Calculated properties

orthorhombic Au1 Ba1 Ga2 Mg1 (space group Imm2, orthorhombic); r²SCAN; volume-normalized absorption cross section of a small nanosphere in water (400–700 nm): 16 μm²/μm³; volume-normalized absorption cross section of a small nanosphere in water (700–1350 nm): 5.8 μm²/μm³
monoclinic P7 Y1 (space group P2_1/c, monoclinic), conduction electrons; r²SCAN+SOC (remark: The undoped crystal's own electrons and holes change the coefficient by 10 μV/K or more up to 10¹⁸ per cm³ at 600 K and up to 10¹⁹ at 900 K, and the second set's often at heavier doping and lower temperature too. Those values hang on the gap, and on giving electrons and holes the same relaxation time. r2SCAN usually makes a gap too narrow. HSE06 gives these bands a gap of 1.14 eV); largest ratio of power factor to scattering time at 300 K: 9.5 ×10¹⁰ W/(m K² s); largest ratio of power factor to scattering time at 600 K: 22 ×10¹⁰ W/(m K² s); largest ratio of power factor to scattering time at 900 K: 33 ×10¹⁰ W/(m K² s)
tetragonal Ag4 Hf1 Sc5 (space group P4/mmm, tetragonal); r²SCAN; Re εr at 633 nm wavelength: -2.8; imaginary part of the dielectric constant at a wavelength of 633 nm: 8.7
monoclinic Cr1 Li2 O4 V1 (space group C2/m, monoclinic), at T = 300 K; r²SCAN+U; lattice contribution to the thermal conductivity along a within one grain of size 100 nm: 4.2 W/(m K); grain-interior phonon thermal conductivity parallel to b at 100 nm grain size: 11 W/(m K); phonon thermal conductivity in the c direction inside one 100 nm grain: 9.0 W/(m K)
monoclinic Ga2 N1 P1 (space group Cm, monoclinic); GGA-PBEsol; V/N: 15.3 Å³ per atom
Rb2Zn2OS2 (space group C2/m); r²SCAN; energy above the convex hull: 27 meV/atom; cohesive energy (E_coh): 3.22 eV/atom; crystal density: 4.11 g/cm^3
monoclinic Cr1 Te4 Ti1 V1 (space group Cm, monoclinic); r²SCAN; unscreened plasma frequency: 0.74 eV; rms band velocity at the Fermi level: 1.49 ×10⁵ m/s; interconnect figure of merit ρλ: 141 ×10⁻¹⁶ Ω m²; lowest Drude plasma frequency: 0.47 eV; largest intraband plasma frequency: 0.87 eV; ρλ product along the best axis: 103 ×10⁻¹⁶ Ω m²
triclinic C6H16Al2Cl4N2 (space group P-1, triclinic), ε_[010] = -0.5%, uniaxial; rVV10; strain-induced change in total energy: 0.055 meV/atom; uniaxial stress (+ tensile, − compressive): -0.090 GPa
orthorhombic Au1 Ge3 Sr2 (space group Fmmm, orthorhombic); r²SCAN; V/N: 25.0 Å³ per atom
LiNbO2 (space group P63/mmc); HSE; calculated direct gap Eg^dir: 2.41 eV; calculated SOC-corrected band gap: 2.34 eV
hexagonal Au1 La3 Mg3 Pt2 (space group P-62m, hexagonal); r²SCAN (remark: metallic, and in good metals electrons carry most of the heat); B/G ratio: 2.78; longitudinal sound velocity: 3.59 km/s; sound velocity vT (shear mode): 1.77 km/s; average acoustic velocity: 1.99 km/s; Debye temperature: 205 K; minimal lattice thermal conductivity (k_min): 0.48 W/(m K)
MgAl2 (space group P63/mmc); r²SCAN; crystal density: 2.37 g/cm^3; energy above the convex hull of competing phases: -2 meV/atom; cohesive energy (E_coh): 2.98 eV/atom; N(EF): 0.37 per eV per atom
trigonal Ca1 Cl1 P1 Sr1 (space group P3m1, trigonal); r²SCAN+rVV10; magnitude of e²qQ/h at the Ca site: 0.943 MHz; highest zero-field quadrupole resonance frequency of the Ca nuclei: 0.202 MHz; main component Vzz of the EFG tensor at P: 1.90 ×10²¹ V/m²; EFG asymmetry (P): 0.00; main component Vzz of the EFG tensor at Cl: 0.72 ×10²¹ V/m²; EFG asymmetry (Cl): 0.00
orthorhombic As1 Hg1 Sb1 Sr2 (space group Cmc2_1, orthorhombic), (001) plane strained biaxially by +1%; HSE; calculated minimum direct band gap: 0.446 eV; strain-induced change in total energy: 1.532 meV/atom; mean biaxial stress (tension positive): 0.818 GPa
RbNaMgCl4 (space group P21/c); r²SCAN; ΔEf: -2.17 eV/atom
tetragonal Co1 Ga3 (space group P4_2/mnm, tetragonal); rVV10; net spin moment: 0.00 μ_B/atom